DFT results

[HSE06 + SOC] Ag2SnTe2Se in Cmc21: thermopower S (undoped, T = 300 K) = -465 uV/K, thermopower S (undoped, T = 600 K) = -256 uV/K, thermopower S (undoped, T = 900 K) = -176 uV/K
[r2SCAN + SOC] Cs₂Pt₃S₄ in Fmmm: intrinsic S_aa(900 K) = -641 uV/K, Seebeck coefficient S_b of the undoped material at 900 K = -322 uV/K, Seebeck coefficient S_c of the undoped material at 900 K = -233 uV/K
[r2SCAN + SOC] KSmTe₂ in R3̄m: thermopower S (undoped, T = 600 K) = 5 uV/K, thermopower S (undoped, T = 900 K) = -87 uV/K
[r2SCAN + SOC] ullmannite-type BiIrSe (remark: The undoped crystal's own electrons and holes change the coefficient by 10 μV/K or more up to 10¹⁸ per cm³ at 600 K and up to 10¹⁹ at 900 K, and the second set's often at heavier doping and lower temperature too. Those values hang on the gap, and on giving electrons and holes the same relaxation time. r2SCAN usually makes a gap too narrow. HSE06 gives these bands a gap of 1.00 eV): thermopower S (undoped, T = 300 K) = 98 uV/K, thermopower S (undoped, T = 600 K) = 6 uV/K, thermopower S (undoped, T = 900 K) = -20 uV/K
[r2SCAN + SOC] AlCY in Cmcm (remark: The undoped crystal's own electrons and holes change the coefficient by 10 μV/K or more up to 10²¹ per cm³ at 300 K, up to 10²¹ at 600 K and up to 10²¹ at 900 K, and the second set's often at heavier doping and lower temperature too. Those values, of which some even have their sign reversed, hang on the overlap, and on giving electrons and holes the same relaxation time. r2SCAN can close a real gap. HSE06 gives these bands no gap): intrinsic S_aa(300 K) = -19 uV/K, intrinsic S_aa(600 K) = -30 uV/K, intrinsic S_aa(900 K) = -31 uV/K, Seebeck coefficient S_b of the undoped material at 300 K = -5 uV/K, Seebeck coefficient S_b of the undoped material at 600 K = -8 uV/K, Seebeck coefficient S_b of the undoped material at 900 K = -8 uV/K
[r2SCAN + SOC] AsCd₂P₃Si₂ in C2: thermopower S (undoped, T = 900 K) = -295 uV/K
[r2SCAN + SOC] CuIn₃Sb₂Te₂ in P4̄m2 (remark: The undoped crystal's own electrons and holes change the coefficient by 10 μV/K or more up to 10¹⁹ per cm³ at 300 K, up to 10¹⁹ at 600 K and up to 10²⁰ at 900 K, and the second set's often at heavier doping and lower temperature too. Those values, of which some even have their sign reversed, hang on the gap, and on giving electrons and holes the same relaxation time. r2SCAN usually makes a gap too narrow): intrinsic S_aa(600 K) = -82 uV/K, intrinsic S_aa(900 K) = -111 uV/K, Seebeck coefficient S_c of the undoped material at 600 K = -78 uV/K, Seebeck coefficient S_c of the undoped material at 900 K = -104 uV/K
[r2SCAN + SOC] zirconium disulfide (ZrS₂) in R3̄m (remark: The undoped crystal's own electrons and holes change the coefficient by 10 μV/K or more up to 10¹⁸ per cm³ at 900 K, and the second set's often at heavier doping and lower temperature too. Those values hang on the gap, and on giving electrons and holes the same relaxation time. r2SCAN usually makes a gap too narrow. HSE06 gives these bands a gap of 1.58 eV): intrinsic S_aa(600 K) = -606 uV/K, intrinsic S_aa(900 K) = -365 uV/K, Seebeck coefficient S_c of the undoped material at 600 K = 316 uV/K, Seebeck coefficient S_c of the undoped material at 900 K = 201 uV/K
[HSE06 + SOC] Se₄Sn₅Te in C2/m: thermopower S (undoped, T = 300 K) = -65 uV/K, thermopower S (undoped, T = 600 K) = -19 uV/K, thermopower S (undoped, T = 900 K) = 2 uV/K
[r2SCAN + SOC] AgVF6 in C2/m (remark: The undoped crystal's own electrons and holes change the coefficient by 10 μV/K or more up to 10¹⁹ per cm³ at 900 K, and the second set's often at heavier doping and lower temperature too. Those values hang on the gap, and on giving electrons and holes the same relaxation time. r2SCAN usually makes a gap too narrow. HSE06 gives these bands a gap of 2.10 eV): Seebeck coefficient along the most conductive principal axis at 600 K without doping = 780 uV/K, Seebeck coefficient along the most conductive principal axis at 900 K without doping = 558 uV/K, intrinsic Seebeck coefficient along the second most conductive axis at 600 K = 862 uV/K, intrinsic Seebeck coefficient along the second most conductive axis at 900 K = 597 uV/K, undoped Seebeck coefficient along the third-best conducting direction at 600 K = -211 uV/K, undoped Seebeck coefficient along the third-best conducting direction at 900 K = 138 uV/K
[HSE06 + SOC] InSSb in C2/m: thermopower S (undoped, T = 900 K) = -396 uV/K
[HSE06 + SOC] BiP5 in P21/m: undoped Seebeck coefficient along the third-best conducting direction at 300 K = -6 uV/K, undoped Seebeck coefficient along the third-best conducting direction at 600 K = -41 uV/K, undoped Seebeck coefficient along the third-best conducting direction at 900 K = -62 uV/K
[r2SCAN + SOC] S₃SnTi in Pnma (remark: The undoped crystal's own electrons and holes change the coefficient by 10 μV/K or more up to 10¹⁹ per cm³ at 600 K and up to 10²⁰ at 900 K, and the second set's often at heavier doping and lower temperature too. Those values hang on the gap, and on giving electrons and holes the same relaxation time. r2SCAN usually makes a gap too narrow. HSE06 gives these bands a gap of 0.82 eV): intrinsic S_aa(300 K) = 582 uV/K, intrinsic S_aa(600 K) = 340 uV/K, intrinsic S_aa(900 K) = 242 uV/K, Seebeck coefficient S_b of the undoped material at 300 K = -224 uV/K, Seebeck coefficient S_b of the undoped material at 600 K = -140 uV/K, Seebeck coefficient S_b of the undoped material at 900 K = -104 uV/K
[HSE06 + SOC] AgOPTh in P4/nmm: intrinsic S_aa(300 K) = -123 uV/K, intrinsic S_aa(600 K) = -78 uV/K, intrinsic S_aa(900 K) = -57 uV/K, Seebeck coefficient S_c of the undoped material at 300 K = 86 uV/K, Seebeck coefficient S_c of the undoped material at 600 K = 65 uV/K, Seebeck coefficient S_c of the undoped material at 900 K = 68 uV/K
[r2SCAN + SOC] AgHgO₄V in C2: thermopower S (undoped, T = 900 K) = -116 uV/K
[HSE06 + SOC] TaFeP in Pnma: intrinsic S_aa(300 K) = 4 uV/K, intrinsic S_aa(600 K) = 5 uV/K, intrinsic S_aa(900 K) = 5 uV/K, Seebeck coefficient S_b of the undoped material at 300 K = -14 uV/K, Seebeck coefficient S_b of the undoped material at 600 K = -25 uV/K, Seebeck coefficient S_b of the undoped material at 900 K = -29 uV/K
[r2SCAN + SOC] RhAsTe in P213 (remark: The undoped crystal's own electrons and holes change the coefficient by 10 μV/K or more up to 10¹⁸ per cm³ at 600 K and up to 10¹⁹ at 900 K, and the second set's often at heavier doping and lower temperature too. Those values hang on the gap, and on giving electrons and holes the same relaxation time. r2SCAN usually makes a gap too narrow. HSE06 gives these bands a gap of 0.96 eV): thermopower S (undoped, T = 600 K) = 356 uV/K, thermopower S (undoped, T = 900 K) = 196 uV/K
[HSE06 + SOC] ZrSe2 in R-3m: thermopower S (undoped, T = 600 K) = -14 uV/K, thermopower S (undoped, T = 900 K) = -44 uV/K
[HSE06 + SOC] GaGeNSr₂ in P2₁/m: Seebeck coefficient along the most conductive principal axis at 300 K without doping = 629 uV/K, Seebeck coefficient along the most conductive principal axis at 600 K without doping = 356 uV/K, Seebeck coefficient along the most conductive principal axis at 900 K without doping = 265 uV/K, intrinsic Seebeck coefficient along the second most conductive axis at 300 K = -517 uV/K, intrinsic Seebeck coefficient along the second most conductive axis at 600 K = -320 uV/K, intrinsic Seebeck coefficient along the second most conductive axis at 900 K = -249 uV/K
[r2SCAN + SOC] GeS₂Sr₂Te₂ in P2₁/m (remark: The undoped crystal's own electrons and holes change the coefficient by 10 μV/K or more up to 10¹⁸ per cm³ at 600 K and up to 10¹⁹ at 900 K, and the second set's often at heavier doping and lower temperature too. Those values hang on the gap, and on giving electrons and holes the same relaxation time. r2SCAN usually makes a gap too narrow. HSE06 gives these bands a gap of 0.99 eV): undoped Seebeck coefficient along the third-best conducting direction at 300 K = 283 uV/K, undoped Seebeck coefficient along the third-best conducting direction at 600 K = 142 uV/K, undoped Seebeck coefficient along the third-best conducting direction at 900 K = 94 uV/K
[r2SCAN + SOC] orthorhombic barium disilicide (remark: The undoped crystal's own electrons and holes change the coefficient by 10 μV/K or more up to 10¹⁸ per cm³ at 900 K, and the second set's often at heavier doping and lower temperature too. Those values hang on the gap, and on giving electrons and holes the same relaxation time. r2SCAN usually makes a gap too narrow. HSE06 gives these bands a gap of 1.28 eV): thermopower S (undoped, T = 600 K) = -37 uV/K, thermopower S (undoped, T = 900 K) = -108 uV/K
[r2SCAN + SOC] Cu2CdGeTe2S2 in Fmm2 (remark: The undoped crystal's own electrons and holes change the coefficient by 10 μV/K or more up to 10¹⁸ per cm³ at 300 K, up to 10¹⁹ at 600 K and up to 10²⁰ at 900 K, and the second set's often at heavier doping and lower temperature too. Those values, of which some even have their sign reversed, hang on the gap, and on giving electrons and holes the same relaxation time. r2SCAN usually makes a gap too narrow. HSE06 gives these bands a gap of 0.72 eV): thermopower S (undoped, T = 300 K) = -174 uV/K, thermopower S (undoped, T = 600 K) = -96 uV/K, thermopower S (undoped, T = 900 K) = -68 uV/K
[r2SCAN + SOC] Ge₂SeTe in Pmc2₁ (remark: The undoped crystal's own electrons and holes change the coefficient by 10 μV/K or more up to 10¹⁹ per cm³ at 600 K and up to 10²⁰ at 900 K, and the second set's often at heavier doping and lower temperature too. Those values hang on the gap, and on giving electrons and holes the same relaxation time. r2SCAN usually makes a gap too narrow. HSE06 gives these bands a gap of 0.36 eV): intrinsic S_aa(300 K) = 120 uV/K, intrinsic S_aa(600 K) = 92 uV/K, intrinsic S_aa(900 K) = 83 uV/K, Seebeck coefficient S_b of the undoped material at 300 K = 74 uV/K, Seebeck coefficient S_b of the undoped material at 600 K = 71 uV/K, Seebeck coefficient S_b of the undoped material at 900 K = 60 uV/K
[r2SCAN + SOC] Cu₂HgS₃SiTe in Cm (remark: The undoped crystal's own electrons and holes change the coefficient by 10 μV/K or more up to 10¹⁸ per cm³ at 600 K and up to 10¹⁹ at 900 K, and the second set's often at heavier doping and lower temperature too. Those values, of which some even have their sign reversed, hang on the gap, and on giving electrons and holes the same relaxation time. r2SCAN usually makes a gap too narrow. HSE06 gives these bands a gap of 1.21 eV): thermopower S (undoped, T = 300 K) = -499 uV/K, thermopower S (undoped, T = 600 K) = -265 uV/K, thermopower S (undoped, T = 900 K) = -194 uV/K